1. F-43m AlAs(100) on P-4m2 Ga2AsP(001) [zincblende (100)], fit 4: r²SCAN+rVV10 with HSE06 band edges (remark: not checked against measurements) valence band lineup (film measured from the substrate) -0.39 eV, conduction band lineup (film measured from the substrate) -0.17 eV
2. Mg2Zn3Ga8 in C2/m: r²SCAN lightness in the CIE L*a*b* color space 89, a* value 0.00, b* -1, CIE 1976 a,b chroma 1
3. Sc2CuAgSn2 in P3m1: r²SCAN worst-axis ρ_0λ 113 ×10⁻¹⁶ Ω m²
4. Cs2RhI5 in P4/mmm: WC (remark: doubtful) DOS near E_F (about ±0.2 eV) 1.266 states/eV per atom
5. SrPt2ZnAl in I-4m2, neutral V_Al defect, aluminum chemical potential at its upper limit: r²SCAN energy of formation with atoms fixed at their unrelaxed positions 2.54 eV, ΔM_tot 0.0 μ_B
6. BiMgO2F in P4mm: r²SCAN shifted to the HSE06 gap static refractive index n(0) 1.94, clamped-ion dielectric permittivity ε(∞) 3.76, real part of the complex refractive index at 589 nm 1.99, birefringence in the long-wavelength limit 0.119, birefringence at 589 nm 0.129, Abbe no. 25
7. TlMg4Mn6O15 in R32: r²SCAN+U average atomic basin volume of thallium from Bader analysis 28.3 Å3, average atomic basin volume of magnesium from Bader analysis 4.6 Å3, average atomic basin volume of manganese from Bader analysis 7.2 Å3, average atomic basin volume of oxygen from Bader analysis 13.1 Å3
8. murdochite-type Mg6MnO8, ε_[001] = +1%, uniaxial: PET-OMat-S (machine-learned potential) volume 10.2 Å³/atom
9. BaPd2Bi2 in P4/nmm: r²SCAN+rVV10 ρ 9.79 g/cm3
10. PtGeAs in Pbca: r²SCAN main component V_zz of the EFG tensor at Ge 14.7 ×10²¹ V/m², (V_xx − V_yy)/V_zz at the Ge site 0.84, magnitude of the Ge quadrupole coupling constant 69.7 MHz, frequency of the uppermost Ge NQR line 10.9 MHz, main component V_zz of the EFG tensor at As 5.48 ×10²¹ V/m², (V_xx − V_yy)/V_zz at the As site 0.90
11. Ti4GeN2 in Cmcm, Sn substituting for Ge, 1 in 6: r²SCAN substitution energy 1.56 eV
12. Na2Ni(SeO4)2·2H2O (01-2) surface in P-1, outermost layer H, subsurface H, 2 O and Na: r²SCAN+U E_surf 0.29 J/m²